{"formula": "4H-SnSe2", "sg": "P63mc", "xc": "r²SCAN+rVV10", "cell volume [Å³]": 157.9, "number of formula units Z": 2}
{"formula": "C10H8CuN10", "sg": "#14", "xc": "r²SCAN+rVV10", "cell volume V (58 atoms) [Å³]": 635.1}